formula; symmetry; system; theory; result; expt.
strontium silver ruthenium chloride (SrAg2RuCl8); No. 2; -; DFT-HSE06; theoretical minimum direct band gap 1.19 eV; -
Ge5P12Se5; No. 11; -; DFT-HSE06; theoretical minimum direct band gap 1.11 eV; -
rubidium gold neptunium sulfide (RbAuNpS3); No. 63; -; DFT-HSE06; theoretical minimum direct band gap 1.97 eV; -
PdPt2Se3; Pccm; -; DFT-HSE06; "theoretical minimum direct band gap 0.82 eV; theoretical fundamental gap including spin–orbit effects 0.48 eV; density 10.31 g/cm^3; energy above the convex hull of competing phases 106 meV atom⁻¹"; -
LiMoP2O7; No. 4; -; r2SCAN+U; theoretical minimum direct band gap 4.30 eV; -
GeSi4H2; P-3m1; -; DFT-HSE06; "theoretical minimum direct band gap 1.46 eV; theoretical fundamental gap including spin–orbit effects 1.16 eV"; -
rhombohedral boron carbide; -; at the r²SCAN equilibrium geometry; PBEsol-1/2; theoretical minimum direct band gap 2.54 eV; band gap 2.09 eV (optical measurements)
AgPH2S; No. 81; -; r2SCANh; "theoretical minimum direct band gap 2.56 eV; density 2.98 g/cm^3; energy above the convex hull of competing phases 59 meV atom⁻¹"; -
CuInSb2S5; No. 36; -; DFT-HSE06; "theoretical minimum direct band gap 1.41 eV; theoretical fundamental gap including spin–orbit effects 1.38 eV; theoretical minimum vertical band gap in the presence of SOC 1.38 eV"; -
LaCuSiTe4; No. 9; -; r2SCAN+rVV10; theoretical minimum direct band gap 1.09 eV; -
lithium iridium hydride (Li3Ir2H9); No. 194; -; DFT-HSE06; "theoretical minimum direct band gap 2.94 eV; theoretical fundamental gap including spin–orbit effects 2.85 eV; theoretical minimum vertical band gap in the presence of SOC 2.85 eV"; -
calcium hafnium oxide (Ca4Hf4O11); No. 6; -; DFT-HSE06; "theoretical minimum direct band gap 1.52 eV; theoretical fundamental gap including spin–orbit effects 1.52 eV; theoretical minimum vertical band gap in the presence of SOC 1.52 eV"; -
gallium aluminum nitride (GaAlN2); No. 156; -; DFT-HSE06; theoretical minimum direct band gap 4.25 eV; -
yttrium fluoride (YF3); No. 185; -; DFT-HSE06; "theoretical minimum direct band gap 10.10 eV; theoretical fundamental gap including spin–orbit effects 10.07 eV"; -
calcium silver fluoride (CaAgF5); No. 2; -; DFT-HSE06; theoretical minimum direct band gap 2.19 eV; -
manganese indium fluoride (MnInF6); No. 2; -; DFT-HSE06; theoretical minimum direct band gap 3.46 eV; -